Computed values

| compound | space group | functional | remark | result |
|---|---|---|---|---|
| CsRh₄Al₂Si₂ | P4/mmm | r2SCAN meta-GGA | - | total spin moment 0.00 μB per formula unit |
| RhH₂ | R3̄m | r2SCAN meta-GGA | - | total spin moment per formula unit 0.00 μB |
| Cu2Si3P5 | Imm2 | r2SCAN meta-GGA | - | magnetic moment per formula unit 0.00 μB |
| FePtNi₆ | Cmcm | WC | another spin order may be lower | net magnetic moment 6.79 μB per formula unit |
| Hf2Pt2In | P4/mbm | DFT (PBE) | - | magnetic moment 0.00 μB per formula unit |
| Ru₄Co₂PdNi | Amm2 | r2SCAN meta-GGA | another spin order may be lower | total spin moment per formula unit 5.80 μB |
| CeIr2Si2 | P4/nmm | r2SCAN meta-GGA | - | total spin moment 0.00 μB per formula unit |
| CaO₃ | Aea2 | HSE06 hybrid DFT | - | total spin moment per formula unit 0.00 μB |
| α-Co₂Si | - | DFT-LDA | - | magnetic moment 0.32 μB/formula unit |
| MnPdNi₂ | Pmmm | r2SCAN meta-GGA | - | net moment per formula unit 0.00 μB |
| YOsIrB2 | F222 | DFT (PBE) | - | magnetic moment per formula unit 0.00 μB |
| HgZrTeO6 | P42nm | r2SCAN+rVV10 | - | magnetic moment 0.00 μB per formula unit |
| ReCoIn | I4mm | HISS | another spin order may be lower | total magnetic moment 1.17 μB per formula unit |
| SrHfP₂ | I4̄2d | r2SCAN meta-GGA | - | net moment 0.00 μB/formula unit |
| Nd₃Tm₃AuBi₂ | P6̄2m | r2SCAN meta-GGA | 4f moments left out | net magnetic moment 4.93 μB/formula unit |
| SrGa2O4 | P63 | r2SCANh | - | total magnetic moment 0.00 μB per formula unit |
| GdNbO4 | I41/amd | LDA+U | other calculations of this phase find no net moment | magnetic moment 7.00 μB/formula unit |
| FeN | I4/mmm | DFT (PBE) | - | total spin moment 0.00 μB/formula unit |
| FePdNi₂N | P4/mmm | PBEsol+SOC | - | M_tot per f.u. 3.82 Bohr magnetons |
| Nd₂CuO₄ | Cmce | r2SCAN+U | 4f moments left out | total spin moment 0.00 μB/formula unit |
| Fe4CoSi | P4/mmm | DFT-LDA | other calculations of this phase find no net moment | total spin moment 10.51 μB per formula unit |
| CsRu₂S₂ | I4/mmm | r2SCAN+rVV10 | - | magnetic moment 0.00 μB/formula unit |
| EuAuSb | P6₃/mmc | PBE+D3 | - | magnetic moment 7.0 μB/formula unit |
| Na₃FeO₃ | P2₁/c | r2SCAN meta-GGA | - | total magnetic moment 0.00 μB/formula unit |
| MgBe₂N₂ | P3̄m1 | vdW-DF-cx | - | total magnetic moment per formula unit 0.00 μB |
| HgBrF | Pnma | HSEsol | - | magnetic moment per formula unit 0.00 μB |
| Ti₆PtPb | Pmna | r2SCAN meta-GGA | the magnetic order is undecided | magnetic moment 0.00 μB/formula unit |
| CsMnF₂ | P4/mmm | r2SCAN+U | - | magnetic moment 0.00 μB/formula unit |
| PdBr | R-3m | optB86b-vdW | - | magnetic moment 0.00 μB/formula unit |
| AuSbO₂ | P2₁/c | r2SCAN+rVV10 | - | net magnetic moment 0.00 μB/formula unit |
| WVS₃Te | P3m1 | DFT (PBEsol) | another spin order may be lower | magnetic moment 0.56 μB/formula unit |
| Ag₂Ni₂F₇ | Fd3̄m | r2SCAN+U | - | magnetic moment per formula unit 3.00 μB |